DFT results

| Compound | Space group | Theory | Result |
|---|---|---|---|
| tetragonal Ga2AgAsTe2 | I-4m2 | DFT (r2SCAN) | unit-cell volume 334.6 Å³; number of formula units Z 2 |
| rhombohedral Ge3Si4 | R-3m | DFT (PBEsol) | unit-cell volume (hexagonal axes) 373.3 Å³; number of atoms in the cell 21; volume per atom 17.78 Å³ |
| tetragonal V7CsO16 | P-4 | DFT (r2SCAN) | unit-cell volume (Z = 1) 337.2 Å³ |
| tetragonal MnZn4Se4Te | I-4 | DFT (r2SCAN) | unit-cell volume 487.0 Å³; number of formula units Z 2 |
| trigonal Al3ScN4 | P3m1 | DFT (PBEsol) | unit-cell volume (8 atoms) 90.67 Å³ |
| tetragonal VInO4 | I4_1/amd | DFT (PBE) | unit-cell volume (24 atoms) 308.3 Å³; volume per atom 12.85 Å³ |
| monoclinic In2SSe2 | Cm | DFT (PBEsol) | unit-cell volume 274.9 Å³; number of formula units Z 2 |
| hexagonal Pd2AsTe | P-6m2 | AM05 | unit-cell volume (Z = 1) 77.05 Å³ |
| rhombohedral Sn4SiGe3 | R3m | DFT (PBEsol) | unit-cell volume (hexagonal axes) 678.0 Å³; number of atoms in the cell 24 |
| orthorhombic Ag4ScCaSrGe3 | I2_12_12_1 | DFT (PBEsol) | unit-cell volume (Z = 4) 843.5 Å³ |
| tetragonal Al2GeSe | I-42d | DFT (PBEsol) | unit-cell volume 380.2 Å³; number of atoms in the cell 16 |
| orthorhombic antiperovskite Sr3SiO | - | DFT (r2SCAN) | unit-cell volume (20 atoms) 513.4 Å³ |
| orthorhombic HgCu2SiTe2Se2 | Fmm2 | DFT (r2SCAN) | unit-cell volume 808.6 Å³; number of atoms in the cell 32; volume per atom 25.27 Å³ |
| tetragonal Co2CuO4 | I4_1/amd | r²SCAN+U | unit-cell volume (Z = 4) 258.2 Å³ |
| tetragonal perovskite CdRbCl3 | - | DFT (r2SCAN) | unit-cell volume (10 atoms) 279.0 Å³ |
| L12 Mn3Sb | Pm-3m | DFT (r2SCAN) | unit-cell volume (4 atoms) 65.04 Å³; volume per atom 16.26 Å³ |
| bcc Fe | Im-3m | EAM (force field) | unit-cell volume 23.54 Å³; number of atoms in the cell 2 |
| monoclinic Sc8B2N2Se3S | C2/m | DFT (r2SCAN) | unit-cell volume (32 atoms) 522.9 Å³ |
| cubic CuAuLa2 | Fm-3m | MACE-MPA-0 (machine-learned potential) | unit-cell volume 416.2 Å³; number of atoms in the cell 16 |
| orthorhombic CuZr4C2 | Cmcm | DFT (r2SCAN) | unit-cell volume 450.5 Å³; number of atoms in the cell 28; volume per atom 16.09 Å³ |
| orthorhombic YSiF | Cmcm | DFT (r2SCAN) | unit-cell volume (12 atoms) 198.6 Å³ |
| Y4TiN5 | I4/m | DFT (r2SCAN) | unit-cell volume 270.1 Å³; number of formula units Z 2; volume per atom 13.51 Å³ |
| hexagonal Ru3Nb | P6_3/mmc | MS0 | unit-cell volume (Z = 2) 115.2 Å³; volume per atom 14.40 Å³ |
| tetragonal Sr2H2ClBr | P4mm | AM05 | unit-cell volume (Z = 1) 122.9 Å³ |
| orthorhombic Bi2Sr2O5 | Pnma | vdW-DF-cx | unit-cell volume (36 atoms) 669.6 Å³ |
| orthorhombic Al2Th2C3 | Pnnm | DFT (r2SCAN) | unit-cell volume (Z = 2) 221.1 Å³ |
| trigonal ZrNpPbO6 | P-31c | DFT (r2SCAN) | unit-cell volume (Z = 2) 284.6 Å³ |
| W2Ru3 | R-3m | PET-OMat-S (machine-learned potential) | unit-cell volume (hexagonal axes) 222.7 Å³; number of atoms in the cell 15 |
| monoclinic Cu5Tm2Ca2O10 | P2_1/c | r²SCAN+U | unit-cell volume (Z = 2) 453.7 Å³ |
| hexagonal Rh5Mo | P-62m | DFT (LDA) | unit-cell volume (Z = 1) 80.91 Å³ |
| tetragonal Hg3MgTe4 | I-42m | DFT (PBEsol) | unit-cell volume 547.3 Å³; number of formula units Z 2 |
| cubic RuFeSb | F-43m | r²SCAN+rVV10 | unit-cell volume (12 atoms) 214.7 Å³ |